compound  space group  functional  remark  result
CsSb2Se4  P-1, triclinic  r²SCAN+rVV10  -  convex hull distance ΔE_hull 0.0 meV atom⁻¹; cohesive energy of the solid 3.07 eV atom⁻¹; density ρ 5.29 g/cc; SOC-corrected formation energy -0.609 eV atom⁻¹
Er5C2Br9  P21/c, monoclinic  r²SCAN+rVV10  4f levels left out  convex hull distance ΔE_hull 0.0 meV atom⁻¹; density ρ 6.02 g/cc